First-principles data

r2SCAN meta-GGA predicts that Ca8 Ni1 Pd2 (Cm, #8) has a mean Bader charge (Ca) of 1.06 e, a mean Bader charge (Ni) of -2.73 e and a mean Bader charge (Pd) of -2.87 e.

r2SCAN meta-GGA predicts that Ag2 Cu1 In3 La3 (P-62m, #189) has an interband ε2 (3 eV) of 11 and an interband ε2 (5 eV) of 5.7.

SevenNet-l3i5 (machine-learned potential) gives B4 Hf1 Y1 (Pmmm, #47) a lowest optical phonon at the zone centre (negative if imaginary) of 141.1 cm⁻¹.

r2SCAN meta-GGA predicts that Rh1 S8 Ti4 (C2/m, #12) has a bulk modulus of 77 GPa.

r²SCAN+U predicts that a (0001) slab of Mo8 O21 (R-3m, #166) has a surface ionization energy of 7.7 eV.

r²SCAN+rVV10 predicts that Cu1 Mn1 Na1 Te2 (P3m1, #156) has a distance to the next valence band of its spin of 0.02 eV.

r²SCAN+rVV10 gives amorphous Ti₀.₆₁Ta₀.₂₈Nb₀.₀₆Ba₀.₀₅O₂.₁₂ (remark: a learned potential made the glass; this method failed its lab check; its conductivities tend to be low) a Allen-Feldman thermal conductivity (100 K) of 0.403 W/(m K), a Allen-Feldman thermal conductivity (150 K) of 0.571 W/(m K), a Allen-Feldman thermal conductivity (200 K) of 0.696 W/(m K), a Allen-Feldman thermal conductivity (250 K) of 0.787 W/(m K), a Allen-Feldman thermal conductivity (400 K) of 0.939 W/(m K) and a Allen-Feldman thermal conductivity (500 K) of 0.989 W/(m K).

r2SCAN meta-GGA predicts that Ca1 Mg3 (Fm-3m, #225) (on the lattice of Mg3La) has an electron-phonon coupling constant λ of 0.291 and an electrons' mean free path at 300 K of 12.59 nm.

r²SCAN+SOC gives free carriers (electrons) in Cu1 La1 O1 S1 (P4/nmm, #129) a highest power factor over relaxation time (with a coefficient of at least 100 microvolt per K, 900 K) of 19 ×10¹⁰ W/(m K² s).

r²SCAN+rVV10 with HSE06 band edges predicts that an aluminum dopant on a tin site (Al_Sn) in As1 Mg1 P1 Sn1 (I2₁2₁2₁, #24) (in the growth that favours it most) has a formation energy with Fermi level at valence band top (charge +1) of 1.57 eV, a formation energy with Fermi level at valence band top (charge 0) of 1.49 eV and a formation energy with Fermi level at valence band top (charge -1) of 1.53 eV.

r2SCAN meta-GGA predicts that Cu1 Hf4 Rh1 (P4/mmm, #123) has a field gradient Vzz (Rh) of -2.40 ×10²¹ V/m², a field gradient's asymmetry (Rh) of 0.00, a field gradient Vzz (Cu) of -3.96 ×10²¹ V/m², a field gradient's asymmetry (Cu) of 0.00, a quadrupole coupling size (Cu) of 21.1 MHz and a highest NQR line (Cu) of 10.5 MHz.

r2SCAN meta-GGA gives sulvanite-type Cu₃VTe₄ a volume of 26 Å³ per atom.

r2SCAN meta-GGA gives O12 P4 Pb1 Rb2 (I-4, #82) a r2SCAN gap without the coupling of 5.74 eV.

r2SCAN meta-GGA gives Sn1 Ti1 Zr1 (I4/mmm, #139) a resistivity times mean free path along worst axis of 61.1 ×10⁻¹⁶ Ω m².

r2SCAN meta-GGA predicts that a random alloy of Nb0.5Cr0.5 (Im-3m) has a mean sizes of spin moments in atomic spheres (Nb) of 0.28 μB and a mean sizes of spin moments in atomic spheres (Cr) of 2.32 μB.

r²SCAN+rVV10 gives C1 Te2 Ti2 (P-3m1, #164) a resistivity times mean free path along worst axis of 44.9 ×10⁻¹⁶ Ω m².

r2SCAN meta-GGA gives tetragonal Mo₅Si₃ a resistivity rise at 300 K of 0.38 % per K, a resistivity at 77 K of 5.3 μΩ cm, a resistivity of 8nm wire along best of three axes at 300 K of 62 μΩ cm, a current weighted mean free path at 300 K of 4.0 nm, a Drude lifetime at 300 K of 9.4 fs and an electronic thermal conductivity by Wiedemann Franz at 300 K of 17 W/(m K).

r²SCAN+rVV10 gives amorphous Hf₀.₅₈La₀.₂₈Si₀.₀₈Ba₀.₀₆O₁.₈ (remark: a learned potential made the glass; this method failed its lab check; its conductivities tend to be low) a Allen-Feldman thermal conductivity (100 K) of 0.374 W/(m K), a Allen-Feldman thermal conductivity (150 K) of 0.497 W/(m K), a Allen-Feldman thermal conductivity (200 K) of 0.586 W/(m K), a Allen-Feldman thermal conductivity (250 K) of 0.649 W/(m K), a Allen-Feldman thermal conductivity (400 K) of 0.747 W/(m K) and a Allen-Feldman thermal conductivity (500 K) of 0.777 W/(m K).

r2SCAN meta-GGA predicts that fluorite NpO₂ has an effective density of valence states at 300 K of 5.1e+20 per cm³, a distance to the next valence band of its spin of 0.00 eV and a distance to the valence top of the other spin of 2.21 eV.

r2SCAN meta-GGA predicts that Ba2 Cu1 Pt1 Zn6 (R-3m, #166) has an interband ε2 (0.5 eV) of 66, an interband ε2 (0.75 eV) of 63, an interband ε2 (1 eV) of 32, an interband ε2 (1.25 eV) of 34, an interband ε2 (1.5 eV) of 25 and an interband ε2 (2 eV) of 14.

r2SCAN meta-GGA gives Mo1 O6 Sr3 (R-3, #148) a highest polar longitudinal frequency of 683 cm-1.

r²SCAN+D3(BJ) gives C₁₀H₆P₄O₄ (Fmmm, #69) a volume of 14 Å³ per atom.

r2SCAN meta-GGA predicts that Al4 Au1 Ru1 Y2 (Amm2, #38) has a permittivity at 633 nm (ε1) of -0.85 and a permittivity at 633 nm (ε2) of 20.

r²SCAN+rVV10 shifted to the HSE06 gap gives Au2 Ba1 Ge1 S1 Se3 (P1, #1) a refractive index at long wavelengths of 2.70, an electronic permittivity of 7.26, a refractive index at 589 nm of 3.01, a birefringence at long wavelengths of 0.218, a birefringence at 589 nm of 0.315 and an onset of direct absorption at 1 per μm of 2.30 eV.

r²SCAN+SOC gives alpha-YSF a undoped carriers of each sign (900 K) of 1.8e+15 per cm³.

r2SCAN meta-GGA predicts that Al3 Cu7 Y2 (P2/m, #10) has a states at the Fermi level of 0.41 per eV per atom.

r²SCAN+rVV10 predicts that InSe(0001) (P6₃/mmc)/cubic GaP(111)B has a work of separation of 0.368 J/m², a shortest distance across of 2.53 Å and an interface dipole of -0.680 eV.

r2SCAN meta-GGA predicts that In5 Mn2 Nb4 (P2/m, #10) has an electrons per atom (filled shells, Nb 4d) of 4.4, a band centre from the Fermi level (filled shells, Nb 4d) of -2.32 eV, an electrons per atom (filled shells, Mn 3d) of 5.8, a band centre from the Fermi level (filled shells, Mn 3d) of -2.19 eV, an electrons per atom (filled shells, In 5s) of 1.0 and a band centre from the Fermi level (filled shells, In 5s) of -6.33 eV.

r²SCAN+rVV10 gives Au1 Bi2 (Pa-3, #205) a states at the Fermi level per eV per atom of its element (Au 5d) of 0.13, a states at the Fermi level per eV per atom of its element (Bi 6s) of 0.038 and a states at the Fermi level per eV per atom of its element (Bi 6p) of 0.54.

r2SCAN meta-GGA gives Li1 O4 Tl1 Zn2 (I-42m, #121) a r2SCAN gap without the coupling of 0.75 eV.

r2SCAN meta-GGA predicts that Ga2 Hf3 Ir2 Ni1 Zn1 (Amm2, #38) has a states at the Fermi level per eV per atom of its element (Hf 5d) of 0.79, a states at the Fermi level per eV per atom of its element (Ni 3d) of 0.57, a states at the Fermi level per eV per atom of its element (Ir 5d) of 0.42, a states at the Fermi level per eV per atom of its element (Zn 3d) of 0.014, a states at the Fermi level per eV per atom of its element (Ga 4s) of 0.025 and a states at the Fermi level per eV per atom of its element (Ga 4p) of 0.54.

HSE06 hybrid DFT gives Ba3SrMg4 (P4/mmm) (+3% uniaxial strain along [001]) a computed band gap of 0.0 eV.